Zn3Pt3Sc2Zr (Amm2) was studied in PBEsol, where its unit cell volume equals 304.1 Å³ and its number of formula units Z equals 2.
Within r2SCAN, β-strontium cyanamide is found to have a unit cell volume (hexagonal axes) of 207.0 Å³ and a number of formula units Z of 3.